| formula | symmetry | theory | EFG Vzz (Sr) [×10²¹ V/m²] | asymmetry parameter η of the Sr EFG tensor | abs(CQ) for Sr [MHz] | max. NQR freq. (Sr) [MHz] |
|---|---|---|---|---|---|---|
| Zn3Ag9Sr | C2/m | DFT-r2SCAN | 0.49 | 0.59 | 3.63 | 0.588 |